According to r2SCAN+D3(BJ), Ba₂SH₂ in P-3m1 (at 3 GPa) has a lowest optical phonon at the zone centre (negative if imaginary) of 78.72 cm⁻¹, a mean electronic relative permittivity of 4.059, a long-wavelength refractive index (mean over directions) of 2.015 and a birefringence (extraordinary less ordinary index) of 0.009.
According to r²SCAN, LaAg₃ in P6₃/mmc has a permittivity at 633 nm (ε1) of -12 and a permittivity at 633 nm (ε2) of 11.
At the HSE06 level, MgB₅₀C₂ in P-4 shows a calculated least direct gap of 2.51 eV.
According to r²SCAN, Mg5Zn3 in I4/mcm has a resistivity times mean free path along worst axis of 13.2 ×10⁻¹⁶ Ω m².
According to HSE06 with spin–orbit coupling, electrons in Mg4ZnO5 in C2/m has a Seebeck coefficient at 300 K (doping 1e+18 per cm³) of -357 μV/K, a Seebeck coefficient at 300 K (doping 1e+19 per cm³) of -171 μV/K and a Seebeck coefficient at 300 K (doping 1e+20 per cm³) of -48 μV/K.
According to HSE06, FeScTeO₆ in P4₂nm has a sizes of the largest moments within atomic spheres (Fe) of 4.09 μB.
At the MACE-MPA-0 (machine-learned potential) level, the (100) surface of Ga2AlN2As in Imm2 (3.4 Å film) shows a surface energy of 0.61 J/m2.
At the r2SCAN+rVV10 level, K₂PdSe₂ in Immm (T = 300 K) shows a lattice thermal conductivity (a) of 5.1 W/(m K), a lattice thermal conductivity (b) of 1.7 W/(m K) and a lattice thermal conductivity (c) of 1.7 W/(m K).
According to r²SCAN, Sc₂Ni₃B₆ in Cmmm has a plasma frequency of 3.57 eV, a rms Fermi velocity of 3.36 ×10⁵ m/s, a resistivity times mean free path of 14.7 ×10⁻¹⁶ Ω m², a lowest plasma frequency of 2.86 eV, a highest plasma frequency of 3.94 eV and a resistivity times mean free path along best axis of 11.2 ×10⁻¹⁶ Ω m².
At the r²SCAN level, Ba2Au2In3 in C2/m shows a nearest neighbours (Au–In) of 2.82 Å and a nearest neighbours (Ba–Au) of 3.48 Å.
According to r2SCAN+rVV10 with HSE06 band edges, the Im-3m Cs(110)/4H SiC(11-20) contact (remark: this method failed a lab check: a barrier's change between two metals on one substrate) has an electron barrier of 0.959 eV and a hole barrier of 2.18 eV.
According to r²SCAN, K2ScSbTe2S2 in P2/m has a mean distance from Te to its 3 nearest neighbours of 2.948 Å and a mean distance from S to its 3 nearest neighbours of 2.787 Å.
According to r²SCAN, Sr₂CrPaS₆ in P2₁/c has a nearest neighbours (Cr–S) of 2.42 Å, a nearest neighbours (Pa–S) of 2.61 Å and a nearest neighbours (Sr–S) of 3.00 Å.
At the r²SCAN level, AlCr₄Se₈ in F-43m shows a density of 5.10 g/cm³.
At the r²SCAN level, CoBe₄ in I4/m (spin-orbit: if heavy) shows a resistivity at 300 K of a square wire 8 nm wide in r2SCAN, with any correction for spin-orbit coupling of 41.3 μΩ cm.
At the r²SCAN level, MgRhSn in P4/nmm shows a mean Bader charge (Mg) of 1.57 e, a mean Bader charge (Rh) of -1.19 e and a mean Bader charge (Sn) of -0.38 e.